DFT results

* ordered Sn0.25Si0.25Ge0.5 (P3m1, no. 156), +4.5% uniaxial strain along [1-100]: PET-OMat-S (machine-learned potential) energy relative to the unstrained cell 13.67 meV/atom, uniaxial stress, positive in tension 3.786 GPa
* HfZrN2O (I4mm, no. 107), +0.5% uniaxial strain along [110]: BEEF-vdW energy relative to the unstrained cell 0.267 meV/atom, uniaxial stress, positive in tension 1.117 GPa
* InB4NAs4 (R3m, no. 160), -1.2% biaxial strain in the (10-10) plane: vdW-DF2 energy relative to the unstrained cell 3.789 meV/atom, mean in-plane stress, positive in tension -3.300 GPa
* Mg2Hg4Se5S (Cm, no. 8), +1.5% biaxial strain in the (100) plane, other dimensions held: r2SCAN+D4 energy relative to the unstrained cell 4.337 meV/atom, mean in-plane stress, positive in tension 1.636 GPa
* ordered In0.75Al0.25N (P-43m, no. 215), -1% biaxial strain in the (001) plane: r2SCAN energy relative to the unstrained cell 1.697 meV/atom, mean in-plane stress, positive in tension -1.821 GPa
* ZrPdSi (Pnma), +1.5% biaxial strain in the (001) plane: r2SCAN energy relative to the unstrained cell 7.040 meV/atom, mean in-plane stress, positive in tension 4.472 GPa
* ordered Sn0.5Ge0.5Se0.5Te0.5 (R3m, no. 160), -1.5% biaxial strain in the (0001) plane: PET-OMAD-S (machine-learned potential) energy relative to the unstrained cell 1.996 meV/atom, mean in-plane stress, positive in tension -0.815 GPa
* Ga3PAs2 (P3m1), +1.5% uniaxial strain along [0001], other dimensions held: MS2 energy relative to the unstrained cell 2.474 meV/atom, uniaxial stress, positive in tension 2.339 GPa
* SnHgS2 (P3m1), +0.5% uniaxial strain along [11-20]: HSE06 energy relative to the unstrained cell 0.167 meV/atom, uniaxial stress, positive in tension 0.348 GPa
* Mg3MoP4 (Pmn2_1, no. 31), +1% uniaxial strain along [100], other dimensions held: PET-OMAD-S (machine-learned potential) energy relative to the unstrained cell 0.519 meV/atom, uniaxial stress, positive in tension 0.704 GPa
* ordered Mg0.2Zn0.8S0.6Se0.4 (R3m, no. 160), +3.6% uniaxial strain along [1-100]: PBEsol+D3(BJ) energy relative to the unstrained cell 6.683 meV/atom, uniaxial stress, positive in tension 2.697 GPa
* VPt (P4/mmm), -1% uniaxial strain along [001]: MEAM (force field) energy relative to the unstrained cell 2.714 meV/atom, uniaxial stress, positive in tension -6.474 GPa